According to r²SCAN+rVV10, a sodium iodide (110)/silicon(110) junction, coincidence cell 2 has an interface separation energy of 0.487 J/m², a minimum atom–atom distance between film and substrate of 2.66 Å and an interface dipole of -1.25 eV.

At the r²SCAN level, BiCa4AsO (space group #107) shows an energy above the ground-state hull of 2 meV/atom, a cohesive energy of 4.17 eV per atom, a calculated density of 4.39 g/cm3 and a ΔH_f (incl. SOC) of -1.829 eV per atom.

According to r²SCAN, PdCoAs (space group #129) has an average Bader charge of Co of 0.12 e, an average Bader charge of Pd of -0.01 e and an average Bader charge of As of -0.11 e.

According to r²SCAN+rVV10, C16H10F8I2O3S (space group #2) has an energy above the ground-state hull of 338 meV/atom, a cohesive energy of 4.73 eV per atom, a calculated density of 2.42 g/cm3 and a ΔH_f (incl. SOC) of -0.525 eV per atom.

At the PET-OMat-S (machine-learned potential) level, Heusler HfPd2Sn (space group Fm-3m) shows a V/N of 18.0 A^3/atom.

According to r²SCAN, SnPtHo (space group #189) has an elastic stiffness constant C11 of 208 GPa, an elastic stiffness constant C12 of 79.9 GPa, an elastic stiffness constant C13 of 90.9 GPa, an elastic stiffness constant C33 of 169 GPa and an elastic stiffness constant C44 of 68.4 GPa.

At the r²SCAN+rVV10 level, Ag3YCl7 (space group #8) shows an E_f of -1.34 eV per atom.

According to r²SCAN, FeCoIrZn (space group F-43m) has an abs(m_spin) on Fe (SOC) of 3.10 μ_B, an abs(m_spin) on Co (SOC) of 1.74 μ_B, an abs(m_spin) on Ir (SOC) of 0.40 μ_B and a total spin magnetic moment with spin-orbit coupling of 4.89 μB per formula unit.

According to r²SCAN + spin-orbit coupling, IrFeCaP2 (space group #119) has a MAE per unit volume of 2.12 MJ/m³ and a magnetocrystalline energy of 1.0 meV per magnetic atom.

According to HSE06 + spin-orbit coupling, wurtzite InAs (space group P63mc) has an undoped Seebeck coefficient at 300 K of -536 uV/K, an undoped Seebeck coefficient at 600 K of -273 uV/K and an undoped Seebeck coefficient at 900 K of -189 uV/K.

According to r²SCAN+SOC, AlIn2NAs2 (space group #156) has a DOS near E_F (about ±0.2 eV) of 0.077 states/eV per atom.

At the r²SCAN level, KV5Se8 (space group Cm) (at 600 K) shows a frequency below which phonons contribute 50% of κ_L in 100 nm grains of 43 cm-1 and a frequency below which phonons contribute 90% of κ_L in 100 nm grains of 112 cm-1.

According to HSE06, CaPdO3 (space group Imma) has a calculated band gap of 1.21 eV.

At the PBEsol level, Hg6S3SeTe2 (space group #8) shows a calculated density of 7.827 g/cm3, a ⟨d_NN⟩ of 2.594 Å, a cell parameter a of 16.01 Å, a b-axis lattice constant of 4.344 Å, a lattice parameter c of 10.38 Å and a conventional unit cell angle β of 106.1 degrees.

At the HSE06 on a learned potential's paths level, vacancy-mediated cadmium self-diffusion in Cd4TeSe3 (space group #215) (ion charge: 2, path: the easiest) shows an activation barrier for hopping of 0.85 eV.

According to r²SCAN, K3CaAs2O8 (space group #12) has an As–O nearest-neighbor distance of 1.68 Å, a Ca–O nearest-neighbor distance of 2.30 Å and a K–O nearest-neighbor distance of 2.59 Å.

According to r²SCAN+rVV10, Pb2FeSb (space group #2) has a largest atom-resolved magnetic moment of 2.83 μ_B and an abs(P(E_F)) of 22 %.

According to r²SCAN, YbFeGe (space group C2/m) has a magnetic moment per atom of 0.00 μ_B/atom.

According to r²SCAN, ZnNi2La3 (space group #14) has an E_f of -0.27 eV per atom.

At the HSE06 level, a silicon-on-boron substitution (SiB) in SnB2O3F2 (space group #157) shows a (+1/-1) thermodynamic transition level above the valence band edge of 4.50 eV and a (+1/-1) thermodynamic transition level below the conduction band edge of 1.30 eV.

According to r²SCAN, VSc3Mg2S8 (space group #166) has a hole effective mass in the ab plane of 7.7 m_0 and a c-axis hole effective mass of 5.2 m_0.

According to r²SCAN+rVV10 shifted to the HSE06 gap, C18H42N4O4 (space group P-1) has a refractive index at 589 nm in a direction 52° from the b axis of 1.57, a n (λ = 589 nm, E at 37° to a) of 1.62 and a n(589 nm) at 47° from c of 1.63.

At the r²SCAN level, GaPdIr2Sc4 (space group #166) shows a resistivity × MFP, worst axis of 14.8 ×10⁻¹⁶ Ω m².

At the r²SCAN+rVV10 and r²SCAN level, SrAl2Te4 (space group I422) shows a maximum thickness-shear electromechanical coupling coefficient k² of 0.1 %, a maximum effective transverse piezoelectric coefficient e_31,f of 0.08 C/m2 and a highest figure of merit for piezoelectric energy harvesting of 0.07 GPa.